| Formula | Space group | Method | Remark | Result |
|---|---|---|---|---|
| Ti₂O₂N | P-3m1, No. 164 | r²SCAN | - | unit-cell volume 54.10 Å³; number of formula units Z 1; volume per atom 10.82 Å³ |
| Y5Bi4Se | I4/m | r2SCAN+rVV10 | - | unit-cell volume (20 atoms) 593.6 Å³; volume per atom 29.68 Å³ |
| Na₇LiTe₄ | P-43m, No. 215 | r²SCAN | - | unit-cell volume 373.3 Å³; number of formula units Z 1; volume per atom 31.11 Å³ |
| AlNbO₄ (aluminum orthoniobate) | I4₁md, No. 109 | MACE-MPA-0 (machine-learned potential) | - | unit-cell volume (Z = 4) 257.2 Å³ |
| CsTaWO₅F₂ | Cm, No. 8 | r2SCAN+rVV10 | - | unit-cell volume 942.6 Å³; number of formula units Z 6; volume per atom 15.71 Å³ |
| HfPtHg | P21/m | TM | - | unit-cell volume 110.4 Å³; number of formula units Z 2; volume per atom 18.39 Å³ |
| TlPb8O4Br9 | P4/n | r2SCAN+rVV10 | - | unit-cell volume (Z = 2) 1235 Å³; volume per atom 28.07 Å³ |
| majindeite (Mg₂Mo₃O₈) | - | r²SCAN | - | unit-cell volume 284.4 Å³; number of atoms in the cell 26; volume per atom 10.94 Å³ |
| Ba₂CoOsO₆ | Fm-3m, No. 225 | BEEF-vdW | not the ground state | unit-cell volume (40 atoms) 540.0 Å³; volume per atom 13.50 Å³ |
| HfMoGe | Pnma, No. 62 | r2SCAN+D3(BJ) | - | unit-cell volume 202.2 Å³; number of atoms in the cell 12 |
| Li₃SnP₂ | P-3m1, No. 164 | r²SCAN | - | unit-cell volume (6 atoms) 96.72 Å³ |
| Pd₃CuGa | Cmcm, No. 63 | r²SCAN | - | unit-cell volume 278.6 Å³; number of formula units Z 4; volume per atom 13.93 Å³ |
| CsLi₅Bi₂ | P3m1, No. 156 | DFT-LDA | - | unit-cell volume 212.7 Å³; number of formula units Z 1 |
| MgMnBr₆ | P312, No. 149 | GGA-PBEsol | - | unit-cell volume (8 atoms) 198.0 Å³; volume per atom 24.75 Å³ |
| SrCaCuS3 | Cmcm | r²SCAN | - | unit-cell volume 543.1 Å³; number of formula units Z 4 |
| ScClIBr | C2, No. 5 | rVV10 | - | unit-cell volume 520.7 Å³; number of formula units Z 4 |